Simulation summary

Calculations on Rb₂AgInBr₆ (P2₁/c) with r2SCAN+rVV10 yield a D_calc of 4.60 g/cc, an E_hull (compound itself excluded from the hull) of -1 meV per atom and an atomization energy per atom of 2.96 eV atom⁻¹. With PBE, we obtain for Tm5Ag12In3 (R-3m) (no spin) a D_calc of 9.99 g/cc and a density of states at the Fermi level of 0.44 per eV per atom. With r²SCAN, we obtain for NaPd₂Si₂ (I4/mmm) a D_calc of 5.72 g/cc, an atomization energy per atom of 4.21 eV atom⁻¹ and a density of states at the Fermi level of 0.38 per eV per atom. Calculations on CoFeCl6 (P2/m) with r2SCAN+rVV10 yield a D_calc of 3.15 g/cc, an E_hull (compound itself excluded from the hull) of 4 meV per atom and an atomization energy per atom of 3.27 eV atom⁻¹. Calculations on CdSO3 (P21/c) with r²SCAN yield a D_calc of 4.60 g/cc, an E_hull (compound itself excluded from the hull) of 106 meV per atom and an atomization energy per atom of 3.86 eV atom⁻¹. Calculations on Ba₃MgON₂ (P4/mmm) with r²SCAN yield a D_calc of 4.95 g/cc, an E_hull (compound itself excluded from the hull) of 154 meV per atom and an atomization energy per atom of 4.03 eV atom⁻¹. With r2SCAN+rVV10, we obtain for FeTeI (Pmmn) a D_calc of 5.78 g/cc, an atomization energy per atom of 3.07 eV atom⁻¹ and a density of states at the Fermi level of 0.409 per eV per atom. With r²SCAN, we obtain for Li₂MnP₂ (P3̄m1) a D_calc of 2.89 g/cc, an E_hull (compound itself excluded from the hull) of 161 meV per atom, an atomization energy per atom of 3.17 eV atom⁻¹ and a density of states at the Fermi level of 0.18 per eV per atom. With r²SCAN, we obtain for Li₂PdPt (P6̄m2) a D_calc of 9.60 g/cc, an E_hull (compound itself excluded from the hull) of 2 meV per atom, an atomization energy per atom of 3.76 eV atom⁻¹ and a density of states at the Fermi level of 0.29 per eV per atom. Calculations on Li₂Mn₂Hg₁₃O₃ (P2/m) with r²SCAN yield a D_calc of 11.02 g/cc, an atomization energy per atom of 1.86 eV atom⁻¹ and a density of states at the Fermi level of 0.26 per eV per atom. In the lab, CaVO3 (perovskite type, Pnma) shows a density of 4.291 g/cm³ (X-ray cell volume). Calculations on CaVO3 (C2/c) with r2SCAN+U yield a D_calc of 4.28 g/cc and an E_hull (compound itself excluded from the hull) of 11 meV per atom. With r²SCAN, we obtain for Sc₂Zr₆In (P3m1) a D_calc of 5.98 g/cc, an atomization energy per atom of 5.05 eV atom⁻¹ and a density of states at the Fermi level of 0.84 per eV per atom. Calculations on Mg₃(O₂)₄ (R3̄m) with r2SCAN+rVV10 yield a D_calc of 2.82 g/cc, an E_hull (compound itself excluded from the hull) of 246 meV per atom and an atomization energy per atom of 4.00 eV atom⁻¹. Calculations on TiNiZn₂ (Fm3̄m) with r²SCAN yield a D_calc of 7.51 g/cc, an E_hull (compound itself excluded from the hull) of 93 meV per atom, an atomization energy per atom of 3.31 eV atom⁻¹ and a density of states at the Fermi level of 0.49 per eV per atom. In the lab, Cu2GeS3 (β, cubic, F-43m) shows a density of 4.45 g/cm³ (experimental). Calculations on Cu₂GeS₃ (Cmc2₁) with r²SCAN yield a D_calc of 4.48 g/cc, an E_hull (compound itself excluded from the hull) of 16 meV per atom and an atomization energy per atom of 3.82 eV atom⁻¹. With r²SCAN, we obtain for Rb₅Te₂Br (R3m) a D_calc of 3.23 g/cc, an E_hull (compound itself excluded from the hull) of 37 meV per atom and an atomization energy per atom of 2.57 eV atom⁻¹. With r2SCAN+U, we obtain for Cs₂MnSnCl₆ (Fm3̄m) a D_calc of 3.55 g/cc and an E_hull (compound itself excluded from the hull) of 18 meV per atom. With r2SCAN+rVV10, we obtain for EuCdBr₄ (P2/m) a D_calc of 5.06 g/cc, an E_hull (compound itself excluded from the hull) of 59 meV per atom, an atomization energy per atom of 3.24 eV atom⁻¹ and a density of states at the Fermi level of 0.12 per eV per atom. Calculations on Ba2MnFeO5 (Cc) with r²SCAN yield a D_calc of 6.03 g/cc and an atomization energy per atom of 5.33 eV atom⁻¹. Calculations on Co₅S₄Br₂ (P4̄m2) with r2SCAN+rVV10 yield a D_calc of 4.39 g/cc, an E_hull (compound itself excluded from the hull) of 16 meV per atom and an atomization energy per atom of 4.17 eV atom⁻¹. Calculations on Tl₂Mn(TeO₃)₂ (R3̄m) with r²SCAN yield a D_calc of 6.84 g/cc and an atomization energy per atom of 3.80 eV atom⁻¹. With r2SCAN+rVV10, we obtain for Li3TlHgSe3 (P2221) a D_calc of 6.12 g/cc, an E_hull (compound itself excluded from the hull) of 47 meV per atom and an atomization energy per atom of 2.91 eV atom⁻¹. Calculations on Sr3Au2O6 (P1) with r²SCAN yield a D_calc of 6.82 g/cc, an E_hull (compound itself excluded from the hull) of 135 meV per atom and an atomization energy per atom of 4.42 eV atom⁻¹. In the lab, H3BO3 (sassolite, P-1) shows a density of 1.5 g/cm³ (calculated from unit cell). With r2SCAN+rVV10, we obtain for H₃BO₃ (P1̄) a D_calc of 1.70 g/cc, an E_hull (compound itself excluded from the hull) of -11 meV per atom and an atomization energy per atom of 4.76 eV atom⁻¹. As measured, NbO2F (cubic, Pm-3m) has a density of 4 g/cm³ (298 K). With r²SCAN, we obtain for NbO₂F (Pma2) a D_calc of 3.97 g/cc and an atomization energy per atom of 6.31 eV atom⁻¹. Measurements on BaI2 (Pnma) find a cohesive energy of 244.8 kcal/mol (298 K). Measurements on BaI2 (orthorhombic, Pnma) find a density of 5.15 g/cm³ (298 K). Calculations on BaI₂ (Pmn2₁) with r²SCAN yield a D_calc of 4.38 g/cc, an E_hull (compound itself excluded from the hull) of 22 meV per atom and an atomization energy per atom of 3.58 eV atom⁻¹. With r²SCAN, we obtain for BaCuSi3 (I4mm) a D_calc of 4.89 g/cc, an E_hull (compound itself excluded from the hull) of 75 meV per atom, an atomization energy per atom of 4.24 eV atom⁻¹ and a density of states at the Fermi level of 0.19 per eV per atom. As measured, Nb2O5 (phase not stated) has a density of 4.47 g/cm³ (given as specific gravity) and a cohesive energy of 6.79 eV per atom. With r²SCAN, we obtain for Nb₂O₅ (C2) a D_calc of 4.44 g/cc, an E_hull (compound itself excluded from the hull) of 10 meV per atom and an atomization energy per atom of 6.75 eV atom⁻¹. When Sc2Te3 (hexagonal) is measured, the density is 5.29 g/cm³ (298 K). Calculations on Sc₂Te₃ (R3̄m) with PBE+D3(BJ) yield a D_calc of 5.519 g/cc, a mean distance to the closest neighbouring atom of 2.859 Å, a cell length a of 4.063 Å, a unit cell dimension c of 29.84 Å and a mean distance between the scandium site and the 6 closest atoms of 2.914 Å. Measurements on As2Te3 (C2/m) find a cohesive energy of 2.64 eV per atom (heats of formation). Measurements on As2Te3 (monoclinic, C2/m) find a density of 6.25 g/cm³. Calculations on beta-As₂Te₃ with r²SCAN yield a D_calc of 6.00 g/cc and an atomization energy per atom of 2.48 eV atom⁻¹. With r2SCAN+rVV10, we obtain for NaZnAsO₄ (P6₃) a D_calc of 3.97 g/cc, an E_hull (compound itself excluded from the hull) of 15 meV per atom and an atomization energy per atom of 4.19 eV atom⁻¹. With r2SCAN+rVV10, we obtain for Li₂IrPt (Pmm2) a D_calc of 12.57 g/cc, an atomization energy per atom of 4.62 eV atom⁻¹ and a density of states at the Fermi level of 0.32 per eV per atom.